Computed values

1. Tl3AsSe4 (space group Pnma, No. 62): r2SCAN+rVV10 calculated spin-orbit-corrected direct band-gap energy 0.94 eV
2. SnP4O12 (space group C2/c, No. 15): r2SCAN calculated spin-orbit-corrected direct band-gap energy 4.09 eV
3. TlSr5I5 (space group C2/m): r2SCAN+rVV10 calculated spin-orbit-corrected direct band-gap energy 0.38 eV
4. BiBaIO6 (space group P312, No. 149): r2SCAN calculated spin-orbit-corrected direct band-gap energy 2.95 eV